Computed values

| Crystal | Space group | Method | Result |
|---|---|---|---|
| Au<sub>5</sub>MnMg<sub>4</sub> | P4/mmm, tetragonal | DFT (r2SCAN) | largest magnetic moment from the spin density integrated over an atomic sphere 4.23 Bohr magnetons |
| AuNiFe<sub>2</sub>N | P4/mmm, tetragonal | DFT (r2SCAN) | largest magnetic moment from the spin density integrated over an atomic sphere 2.72 Bohr magnetons; energy of the most stable non-altermagnetic spin configuration with respect to the most stable altermagnetic one -100 meV per magnetic atom |
| AuSrTeO<sub>6</sub> | C2, monoclinic | DFT (r2SCAN) | largest magnetic moment from the spin density integrated over an atomic sphere 0.32 Bohr magnetons |
| Ir<sub>6</sub>RhNi | P4/mmm, tetragonal | DFT (r2SCAN) | largest magnetic moment from the spin density integrated over an atomic sphere 0.87 Bohr magnetons |